{"formula": "SC16 gallium arsenide", "xc": "r2SCAN", "energy relative to zinc blende [meV per atom]": 165.7}